## PbGaAlS₄ in P4/nbm, #125
DFT-LDA results
volume of the conventional unit cell (Z = 2): 306.4 Å³

## ZrSnS₃ in Pnma, #62
GGA-PBEsol results
volume of the conventional unit cell (20 atoms): 462.2 Å³

## CeCuSb₂ in P4/nmm, #129
r²SCAN results
volume of the conventional unit cell: 194.2 Å³
number of atoms in the cell: 8

## ScB₇N₈ in Cm, #8
PET-OMAD-S+D3(BJ) (machine-learned potential) results
volume of the conventional unit cell (32 atoms): 294.5 Å³
volume per atom: 9.203 Å³

## CaZn₃RuO₆ in R-3c, #167
SevenNet-l3i5 (machine-learned potential) results
volume of the conventional unit cell (hexagonal axes, 66 atoms): 830.0 Å³
volume per atom: 12.58 Å³

## VMoCu₁₄ in Imm2, #44
r²SCAN results
volume of the conventional unit cell: 385.3 Å³
number of formula units Z: 2

## Mg₃Y₆Cu₂Ni in Cmmm, #65
vdW-DF3-opt1 results
volume of the conventional unit cell: 555.7 Å³
number of formula units Z: 2

## YCo₄B in P6/mmm, #191
r²SCAN results
volume of the conventional unit cell (Z = 2): 147.6 Å³